Calculated properties

r2SCAN run on monoclinic tantalum tungsten oxide Ta12WO33 [#5] finished: energy above hull = 0.0 meV/atom, cohesive energy = 7.32 eV/atom, density = 7.53 g/cm³, formation energy with spin-orbit coupling = -3.025 eV/atom
r2SCAN+U shifted to the HSE06 gap run on beta-trilithium hexafluorovanadate finished: refractive index at 589 nm (at 28° from a) = 1.44, refractive index at 589 nm (along b) = 1.47, refractive index at 589 nm (at 34° from c) = 1.48
r2SCAN run on orthorhombic intermetallic NbPdZn [#63] finished: elastic constant (C11) = 211 GPa, elastic constant (C12) = 146 GPa, elastic constant (C13) = 146 GPa, elastic constant (C22) = 241 GPa, elastic constant (C23) = 84.7 GPa, elastic constant (C33) = 268 GPa
r2SCAN run on tetragonal copper manganese telluride Cu4MnTe4 [#121] finished: sizes of spin moments (with spin-orbit coupling, Mn) = 4.03 μB, net spin moment (with spin-orbit coupling) = 3.67 μB per formula unit
r2SCAN run on rhombohedral intermetallic Y3MgPt8 [#160] finished: states at the Fermi level = 0.42 per eV per atom
HSE06 + spin-orbit coupling run on ScInTe3 [Cmc21] finished: undoped Seebeck coefficient (600 K) = -13 μV/K, undoped Seebeck coefficient (900 K) = -20 μV/K
PBEsol run on tetragonal Fe4MnCoPt4Ni2 [#99], 1 + 1 superlattice finished: magnetic moment = 1.60 μB/atom
r2SCAN run on monoclinic thulium rhenium oxide Tm5Re2O12 [#12] (remark: 4f levels left out) finished: energy above hull = 0.0 meV/atom, density = 9.84 g/cm³, net moment without 4f moments = 1 μB per formula unit, formation energy with spin-orbit coupling = -3.243 eV/atom
PBEsol+DMFT run on rhombohedral chromium bismuth telluride CrBiTe2 [#166] finished: largest lasting moment of a d shell in the paramagnet = 3.296 μB, largest instantaneous moment of a d shell = 3.518 μB
r2SCAN run on rhombohedral silver copper selenide AgCu8Se6 [#148] finished: interband ε2 (0.5 eV) = 19, interband ε2 (0.75 eV) = 6.6, interband ε2 (1 eV) = 4.7, interband ε2 (1.25 eV) = 5.4, interband ε2 (1.5 eV) = 4.9, interband ε2 (2 eV) = 3.3
r2SCAN+rVV10 run on tetragonal barium silver antimonide BaAg4Sb3 [#123] finished: formation energy = -0.31 eV/atom
r2SCAN+U run on FeV2O4 [C2/c] finished: effective density of valence states at 300 K = 2.4e+20 per cm³, distance to the next valence band of its spin = 0.00 eV, distance to the valence top of the other spin = 1.69 eV
r2SCAN+rVV10 run on Rb2LiYbCl6 [Fm-3m] finished: energy above hull = 0.0 meV/atom, cohesive energy = 3.71 eV/atom, density = 3.55 g/cm³, formation energy with spin-orbit coupling = -2.386 eV/atom
r2SCAN, from the Fermi surface run on orthorhombic intermetallic ZrCu6Ga6 [#71] finished: mean plasma frequency = 5.00 eV
HISS run on monoclinic C4H6 [#12] (remark: doubtful) finished: hole mass (harmonic mean over directions) = 1.265 m_e
the study of adsorption in HSE06 (starting from r2SCAN+rVV10's structures) run on TiSnS3 [Pnma], (001) surface, slab: large finished: adsorption energy of H by HSE06 = 0.20 eV
r2SCAN+rVV10 run on Mg2PdGeO6 [R3] finished: density = 5.35 g/cm³, energy above competing phases = 11 meV/atom, cohesive energy = 4.91 eV/atom
r2SCAN run on orthorhombic holmium rhodium germanide HoRhGe2 [#71] finished: reflectance (450 nm) = 46 %, reflectance (550 nm) = 46 %, reflectance (633 nm) = 46 %, reflectance (650 nm) = 46 %
LDA (VWN) run on tetragonal intermetallic TaW2Mo5 [#139] finished: density of states within about 0.2 eV of the Fermi level = 0.504 states/eV per atom
r2SCAN run on monoclinic sodium lithium zinc oxide NaLiZn3O4 [#8] finished: shear modulus = 40.6 GPa, Young's modulus = 107 GPa, Poisson ratio = 0.31, density = 4.71 g/cm³, hydrostatic bulk modulus = 94.4 GPa, universal anisotropy index = 0.48
r2SCAN run on orthorhombic gadolinium niobium oxide Gd3NbO7 [#62] finished: nearest neighbours (Nb–O) = 1.92 Å, nearest neighbours (Gd–O) = 2.27 Å
r2SCAN run on corundum-type dititanium trioxide(10-11) [#167], O termination above Ti, O and Ti finished: work function = 3.51 eV [experiment: Ti2O3 (R-3c): work function 3.9 eV (single crystal, (10-12) face, UHV cleaved)]
r2SCAN+rVV10 run on triclinic C6S4I4 [#2] finished: electrons per atom (filled shells, C 2p) = 3.1, electrons per atom (filled shells, S 3p) = 3.9, band centre from the valence band top (filled shells, S 3p) = -5.44 eV, electrons per atom (filled shells, I 5p) = 4.9, band centre from the valence band top (filled shells, I 5p) = -3.75 eV
PBEsol run on NbRhGe [F-43m] finished: electron effective mass = 0.20 m_e